Simulation summary

[r²SCAN] Ca2RhPt3Ge4 in P-4m2: 4p orbital population per Ge atom (occupied states) = 3.0, occupied Ge 4p band center relative to the Fermi level = -3.96 eV
[r2SCAN+rVV10] CuMnGaTe₄ in P4₁22, No. 91: 4p orbital population per Ga atom (occupied states) = 2.0, 5s orbital population per Te atom (occupied states) = 1.8, occupied Te 5s band center relative to the Fermi level = -11.39 eV, 5p orbital population per Te atom (occupied states) = 4.4, occupied Te 5p band center relative to the Fermi level = -2.91 eV
[r²SCAN] WFe₂Ni₂ in C2/m, No. 12: 5d orbital population per W atom (occupied states) = 5.2, occupied W 5d band center relative to the Fermi level = -3.21 eV, 3d orbital population per Fe atom (occupied states) = 6.7, occupied Fe 3d band center relative to the Fermi level = -2.94 eV, 3d orbital population per Ni atom (occupied states) = 8.8, occupied Ni 3d band center relative to the Fermi level = -2.34 eV
[r²SCAN] K₃HS₂O₈ in C2/c, No. 15: 2p orbital population per O atom (occupied states) = 4.9, DOS-weighted average of E − E_VBM over occupied O 2p states = -2.57 eV
[r²SCAN] Tl₃AgBe₂F₈ in P3̄m1, No. 164: 6s orbital population per Tl atom (occupied states) = 1.8, DOS-weighted average of E − E_VBM over occupied Tl 6s states = -1.99 eV, 6p orbital population per Tl atom (occupied states) = 0.4, DOS-weighted average of E − E_VBM over occupied Tl 6p states = -3.37 eV, 4d orbital population per Ag atom (occupied states) = 9.9, DOS-weighted average of E − E_VBM over occupied Ag 4d states = -0.54 eV
[r2SCAN+rVV10] Ba3In2I8 in C2/m: 5p orbital population per Ba atom (occupied states) = 6.0, DOS-weighted average of E − E_VBM over occupied Ba 5p states = -12.91 eV, 5s orbital population per In atom (occupied states) = 2.0, DOS-weighted average of E − E_VBM over occupied In 5s states = -2.65 eV, 5p orbital population per In atom (occupied states) = 1.0, 5p orbital population per I atom (occupied states) = 5.6
[r2SCAN+U] FeCr(PO₄)₂ in R3, No. 146: 3d orbital population per Fe atom (occupied states) = 5.6, DOS-weighted average of E − E_VBM over occupied Fe 3d states = -6.09 eV, 3d orbital population per Cr atom (occupied states) = 4.0, DOS-weighted average of E − E_VBM over occupied Cr 3d states = -2.79 eV, 3p orbital population per P atom (occupied states) = 1.0, DOS-weighted average of E − E_VBM over occupied P 3p states = -5.83 eV
[r²SCAN] Sr4Mg3In in P4/mmm: 5s orbital population per In atom (occupied states) = 1.7, occupied In 5s band center relative to the Fermi level = -5.05 eV, 5p orbital population per In atom (occupied states) = 3.0, occupied In 5p band center relative to the Fermi level = -1.09 eV